When Y3Cu2 [Cmmm, No. 65] is calculated with r2SCAN, the elastic shear modulus is 20.9 GPa, the modulus of elasticity in tension is 56.0 GPa, the ν is 0.34, the calculated density is 5.41 g cm⁻³, the bulk modulus B is 58.8 GPa and the universal elastic anisotropy (AU) is 0.81.
When ordered Ga0.5Al0.25In0.25P0.25As0.75 [Pmm2, No. 25] (2 + 2 superlattice) is calculated with r²SCANh, the computed band gap Eg is 1.43 eV.
We ran r²SCAN with HSE06 band edges on interstitial H in K5Y2Si4O13F [P21/m] (in the growth that favours it most) and found that its formation energy (charge +1, Fermi level at VBM) is -2.14 eV and its formation energy (charge -1, Fermi level at VBM) is 6.04 eV.
When the (102) surface of Cu2BeSiTe4 [I-42m] (ending in Cu2BeSiTe4 over Cu2BeSiTe4) is calculated with r²SCAN+rVV10, the direction-averaged surface stress (tensile positive) is 0.9 N/m.
We ran r2SCAN on MgMnGa2 [P4/mmm, No. 123] and found that its ε1 at 633 nm is -7.7 and its ε2 at 633 nm is 29.
We ran PBEsol+DMFT at 600 K with a fixed double counting on Zr2V3Bi [P63/mmc, No. 194] (double counting: fixed, bands: pbesol, kelvin: 600) and found that its magnetic-ion character at the poorer band edge in DMFT, set to 0 if gapless or if a wide band determines the gap is 0.00 %.
We ran r²SCAN+rVV10 on ordered Rb1.5Na0.5TlCl3 [C2/m, No. 12] and found that its normalized first moment of the occupied Cl 3p projected density of states about the VBM is -1.52 eV.
When CsGaS2-mC16 [C2/c] is calculated with r²SCAN+rVV10, the elastic stiffness C44 is 4.0 GPa, the elastic stiffness C55 is 14.8 GPa, the elastic stiffness C66 is 10.2 GPa, the elastic stiffness C15 is -6.0 GPa, the elastic stiffness C25 is 0.0 GPa and the elastic stiffness C35 is -11.4 GPa.
When SrRhSb2 [Cmcm, No. 63] is calculated with r²SCAN+rVV10, the Fermi-level density of states g(EF) in the presence of SOC is 0.50 per eV per atom.
When positive charge carriers (holes) in InGeSe [R-3m, No. 166] is calculated with HSE06 with spin–orbit coupling, the thermoelectric power at 300 K and a carrier density of 1e+18 cm⁻³ is 377 uV/K, the thermoelectric power at 300 K and a carrier density of 1e+19 cm⁻³ is 192 uV/K and the thermoelectric power at 300 K and a carrier density of 1e+20 cm⁻³ is 62 uV/K.
We ran r²SCAN+rVV10 on ThCr2Si2-type SrCo2Si2 [I4/mmm, No. 139] and found that its atomic volume is 16.3 Å³/atom.
When CuAu(101) on a SiC(110) (zinc blende type) substrate is calculated with r²SCAN+rVV10 (remark: this method failed its lab check), the W_sep is 2.30 J/m², the Wad (capped at 2γ_metal) is 2.30 J/m² and the contact angle is 51 °.
When LiNbO3-type zinc metagermanate is calculated with TASK, the computed lowest direct bandgap is 3.248 eV.
When Ba5Pb2Te4 [R-3m, No. 166] is calculated with optB86b-vdW, the calculated density is 5.93 g cm⁻³, the energy relative to the most stable decomposition products is 8 meV atom⁻¹ and the density of states at the Fermi level is 0.04 per eV per atom.
When a vacancy on the tin sublattice (V_Sn) in Cu2ZnSnSe3S [P1, No. 1] (in the growth that favours it most) is calculated with r²SCAN with HSE06 band edges (remark: further charges may be stable), the formation energy (charge +2, Fermi level at VBM) is 2.54 eV, the formation energy (charge +1, Fermi level at VBM) is 2.74 eV, the formation energy (charge 0, Fermi level at VBM) is 3.35 eV, the formation energy (charge -1, Fermi level at VBM) is 4.05 eV, the formation energy (charge -2, Fermi level at VBM) is 4.51 eV and the formation energy (charge -3, Fermi level at VBM) is 5.80 eV.
We ran r2SCAN on BaMg3Zn2 [C2/m, No. 12] and found that its Bader partial charge averaged over Ba sites is 1.17 e, its Bader partial charge averaged over Mg sites is 1.10 e and its Bader partial charge averaged over Zn sites is -2.23 e.
We ran r²SCAN+rVV10 on HgOsBr6 [C2/c] and found that its valence-band separation Ev1 − Ev2 within the VBM spin channel is 0.00 eV.
We ran r2SCAN on Nb7Ru6B8 [P6/m, No. 175] and found that its critical temperature for superconductivity with Coulomb parameter μ* = 0.10 is 4.1 K and its critical temperature for superconductivity with Coulomb parameter μ* = 0.16 is 1.3 K.
When CaZnAl [F-43m, No. 216] is calculated with HSE12, the lowest zone-center optical phonon frequency (negative if imaginary) is 150.4 cm⁻¹.
When Pt4MgGa5 [Cm] (+1% uniaxial strain along [001]) is calculated with HSE06, the atomic volume is 16.6 Å³/atom.
When V3SnN [Cmcm, No. 63] is calculated with r2SCAN, the largest spin magnetic moment in an atom-centered sphere is 1.01 μB.
When Ba2PtAuN [P4/mmm, No. 123] is calculated with r²SCAN+rVV10, the principal component of the electric field gradient at the barium site is -21.2 ×10²¹ V/m², the electric field gradient asymmetry η at the barium nucleus is 0.14, the magnitude of CQ(Ba) is 121 MHz, the highest nuclear quadrupole resonance frequency of barium is 60.7 MHz, the principal component of the electric field gradient at the nitrogen site is -0.45 ×10²¹ V/m² and the electric field gradient asymmetry η at the nitrogen nucleus is 0.00.
We ran r2SCAN on Hf2TiNi2Pd2As4 [Pm, No. 6] and found that its DOS at the Fermi level is 0.10 per eV per atom.
We ran r²SCAN+rVV10 on ordered CuTe0.75S0.25 [Pmn21, No. 31] and found that its computed band gap Eg is 0.00 eV.